Co2NiSn in P4/mmm by DFT (r2SCAN) -> magnetic moment 0.83 μB per atom
InYBa3Sb4 in P6_3mc, hexagonal by DFT (r2SCAN) -> magnetic moment 0.00 μB per atom